Simulation summary

Calculations on a (10-17)-oriented surface of manganese hafnium oxide MnHfO<sub>3</sub> in R-3 (O termination above Mn, O and HfO) with r2SCAN+U yield a magnetic moment within the atomic spheres of the uppermost Mn atoms of 3.98 μ_B. Calculations on intermetallic Y<sub>2</sub>NbRh<sub>5</sub>Ga<sub>2</sub> in P4/mbm with r2SCAN meta-GGA yield an interband imaginary permittivity ε″ at 0.5 eV of 65, an interband imaginary permittivity ε″ at 0.75 eV of 43, an interband imaginary permittivity ε″ at 1 eV of 32, an interband imaginary permittivity ε″ at 1.25 eV of 24, an interband imaginary permittivity ε″ at 1.5 eV of 23 and an interband imaginary permittivity ε″ at 2 eV of 18. Calculations on trigonal BaSi<sub>2</sub> (-2.4% uniaxial strain along [11-20]) with r2SCAN meta-GGA yield a room-temperature resistivity of 31.9 uOhm cm. With r2SCAN meta-GGA, we obtain for intermetallic MoNiPt<sub>6</sub> in P4/mmm a G-modulus of 99.3 GPa, an E-modulus of 264 GPa, a Poisson's ratio of 0.33, a crystal density of 18.6 g cm⁻³, a bulk modulus of 257 GPa and a universal anisotropic index of 0.35. With r2SCAN meta-GGA, we obtain for a thin film exposing the (10-10) face of intermetallic Fe<sub>3</sub>Sn (about 9 Å thick, with Ge for the outermost Sn) a work function of 4.59 eV. Calculations on ordered YPt<sub>5</sub>Al<sub>1.5</sub>Ga<sub>0.5</sub> in Amm2 with DFT (PBEsol) yield a volume of 15.6 Å^3/atom. Calculations on holes in calcium indium phosphide CaIn<sub>2</sub>P<sub>2</sub> in R-3m with r2SCAN + spin-orbit coupling (remark: The undoped crystal's own electrons and holes change the coefficient by 10 μV/K or more up to 10¹⁸ per cm³ at 900 K, and the second set's often at heavier doping and lower temperature too. Those values hang on the gap, and on giving electrons and holes the same relaxation time. r2SCAN usually makes a gap too narrow. HSE06 gives these bands a gap of 1.12 eV) yield a peak thermoelectric power factor per relaxation time at 300 K of 3.9 ×10¹⁰ W/(m K² s), a peak thermoelectric power factor per relaxation time at 600 K of 9.7 ×10¹⁰ W/(m K² s) and a peak thermoelectric power factor per relaxation time at 900 K of 17 ×10¹⁰ W/(m K² s). Calculations on a self-trapped hole (STH) in Bi<sub>3</sub>B<sub>5</sub>O<sub>12</sub> in Pnma with r2SCAN+rVV10 yield a self-trapping energy E<sub>ST</sub> of 0.62 eV, a trap level above the valence band edge of 2.03 eV and a lattice distortion energy of 1.41 eV. With r2SCAN meta-GGA, we obtain for Ca3Ni2Cu2Sb4 in P-3m1 an interband imaginary permittivity ε″ at 0.5 eV of 18, an interband imaginary permittivity ε″ at 0.75 eV of 13, an interband imaginary permittivity ε″ at 1 eV of 12, an interband imaginary permittivity ε″ at 1.25 eV of 14, an interband imaginary permittivity ε″ at 1.5 eV of 13 and an interband imaginary permittivity ε″ at 2 eV of 6.2. With PET-OMAD-S (machine-learned potential), we obtain for Hf-site Zn (Zn<sub>Hf</sub>) in hafnium silicide HfSi<sub>2</sub> in C2/c (1 in 10) a ΔE<sub>sub</sub> of 3.57 eV. Calculations on F vacancy in SrCaMg2F8 in I-4 (site 8g at 0.18 0.75 0.83) with r2SCAN with HSE06 band edges (remark: From another starting structure this defect rearranged the whole cell, so a lower form exists, its energies are upper limits, and its levels may be wrong) yield an unpaired electron count at charge +1 of 0.00, an unpaired electron count at charge 0 of 1 and an unpaired electron count at charge -1 of 0.00. Calculations on intermetallic La<sub>6</sub>Zn<sub>5</sub>Ga in Cmmm with r2SCAN meta-GGA yield an avg. Bader vol. (La) of 25.6 Å³, an avg. Bader vol. (Zn) of 27.0 Å³ and an avg. Bader vol. (Ga) of 29.7 Å³. With r2SCAN+DMFT at 600 K with a fixed double counting, we obtain for intermetallic W<sub>3</sub>CrPt<sub>8</sub> in Cmmm a magnetic-ion contribution to the states at the poorer edge of the DMFT gap (0 if there is no gap or a wide band sets it) of 0.00 %. With DFT-LDA, we obtain for the cadmium zirconium oxide Cd<sub>2</sub>Zr<sub>3</sub>O<sub>8</sub> in C2/m (-1.6% uniaxial strain along [001]) a calculated min. direct gap of 3.303 eV. Calculations on Al<sub>3</sub>As<sub>2</sub>Sb in P3m1 with DFT-LDA yield a transverse elastic wave velocity in the polycrystal of 3.088 km s⁻¹ and a Debye temperature Θ<sub>D</sub> from the average sound velocity of 352.9 K. With r2SCAN+rVV10, we obtain for C<sub>11</sub>H<sub>16</sub>O<sub>6</sub> in P2<sub>1</sub> an energy above hull (E<sub>hull</sub>) of 193 meV/atom, an atomisation energy per atom of 4.65 eV per atom and a crystal density of 1.37 g cm⁻³. With HSE06 hybrid DFT, we obtain for SrMgSnSe4 in Fdd2 an E<sub>f</sub> of -1.24 eV per atom. With r2SCAN meta-GGA, we obtain for the lanthanum plutonium oxide La<sub>6</sub>PuO<sub>12</sub> in R-3 an electron density-of-states effective mass of 16 m0, an effective density of states in the conduction band at 300 K of 1.7e+21 per cm³, a ΔE to next CB (same spin) of 0.01 eV, an energy of the opposite-spin conduction band minimum above the CBM of 0.60 eV, a hole eff. mass of 30 m0 and a m<sub>dh</sub>* of 9.4 m0. With r2SCAN meta-GGA, we obtain for a (112)-oriented surface of intermetallic TaW<sub>3</sub> in Immm an E<sub>surf</sub> of 3.38 J/m². Calculations on intermetallic Sc<sub>5</sub>InAl<sub>2</sub> in I4/mcm with r2SCAN meta-GGA yield a magnetic moment of 0.14 μB per atom. Calculations on C<sub>14</sub>H<sub>16</sub>CdCl<sub>4</sub>N<sub>2</sub> in P2<sub>1</sub>/c with HSE06 hybrid DFT yield a calculated E<sub>g</sub> (direct) of 3.43 eV and a calculated band gap with SOC of 3.39 eV. With r2SCAN + spin-orbit coupling, we obtain for free carriers (electrons) in barium zinc fluoride BaZnF<sub>4</sub> in Cmc2<sub>1</sub> a peak thermoelectric power factor per relaxation time at 300 K of 3.0 ×10¹⁰ W/(m K² s), a peak thermoelectric power factor per relaxation time at 600 K of 8.4 ×10¹⁰ W/(m K² s) and a peak thermoelectric power factor per relaxation time at 900 K of 15 ×10¹⁰ W/(m K² s). With r2SCAN+rVV10 with HSE06 band edges, we obtain for the tetragonal MoO<sub>2</sub>(100)/rhombohedral LaAlO<sub>3</sub>(10-14) interface (remark: this method failed a lab check: a barrier's change between two metals on one substrate) an n-type barrier height of 1.83 eV and a p-type barrier height of 3.41 eV. Calculations on the (01-12) surface of CdCN2 in R-3m with r2SCAN+rVV10 yield a depth of the conduction band minimum below the vacuum level in semilocal DFT of 2.50 eV and a surface ionization energy (IE) calculated with a semilocal XC functional of 5.25 eV. Calculations on C<sub>10</sub>H<sub>8</sub>Cl<sub>2</sub>HgN<sub>2</sub>S<sub>2</sub> in C2/c with r2SCAN+rVV10 yield an energy above hull (E<sub>hull</sub>) of 288 meV/atom, an atomisation energy per atom of 4.67 eV per atom, a crystal density of 2.40 g cm⁻³ and a ΔE<sub>f</sub> with SOC of -0.070 eV per atom. Calculations on the copper zinc aluminum telluride CuZn<sub>2</sub>AlTe<sub>4</sub> in I-4 (temperature: 300) with r2SCAN+rVV10 yield a LTC in the direction of easiest heat flow at 300 K from the phonon Boltzmann equation at the r2SCAN level of 12.79 W/(m·K), an isotropic average of the lattice thermal conductivity tensor at 300 K without isotopic disorder (phonon Boltzmann equation, r2SCAN meta-GGA) of 12.90 W/(m·K), a four-phonon contribution to the total scattering rate of heat-carrying phonons at 300 K (BTE, r2SCAN) of 16.3 %, a phonon MFP at 50% of cumulative κ<sub>L</sub> at 300 K from the Boltzmann transport equation with r2SCAN of 250.4 nm, a κ<sub>ph</sub>,a (300 K, r2SCAN BTE) of 12.79 W/(m·K) and a lattice thermal conductivity along the b axis at 300 K (BTE, r2SCAN) of 12.79 W/(m·K). With r2SCAN with HSE06 band edges, we obtain for Zn-site Pm (Pm<sub>Zn</sub>) in zinc oxide ZnO in P6<sub>3</sub>mc (site 2b at 1/3 2/3 0.17, in the growth that favours it most) an E<sub>form</sub> at the VBM (q = +1) of -1.24 eV and an E<sub>form</sub> at the VBM (q = 0) of 1.16 eV. With r2SCAN meta-GGA, we obtain for intermetallic TaFe<sub>4</sub>Al in F-43m an E<sub>f</sub> of -0.15 eV per atom. Calculations on an In<sub>0.1875</sub>Al<sub>0.8125</sub>As<sub>0.125</sub>Sb<sub>0.875</sub>/AlSb heterostructure, pseudomorphic on InAs(001) with HSE06 + spin-orbit coupling yield a conduction band discontinuity ΔE<sub>c</sub> (positive if higher in the second layer) of -0.011 eV, a valence band discontinuity ΔE<sub>v</sub> (positive if higher in the first layer) of 0.058 eV, a calculated bandgap of the first layer of 1.372 eV and a calculated bandgap of the second layer of 1.419 eV. With r2SCAN+rVV10, we obtain for Im-3m Ir3Ge7(110) on Cmc21 Mg2PN3(100) (remark: this method failed a lab check: work of separation) a work of separation (WoS) of 1.49 J/m². Calculations on the scandium telluride Sc<sub>2</sub>Te in I4/mmm with r2SCAN meta-GGA yield a calculated VBM–CBM gap of 0.00 eV. Calculations on intermetallic Mo<sub>3</sub>CrRh<sub>11</sub>Pt in Amm2 (double counting: fixed, bands: r2scan, kelvin: 600) with r2SCAN+DMFT at 600 K with a fixed double counting, paramagnetic yield a charge gap of the paramagnetic DMFT solution of 0.0 eV, a DMFT persistent local moment of 1.74 μ_B and an instantaneous local moment (DFT+DMFT) of 2.71 μ_B.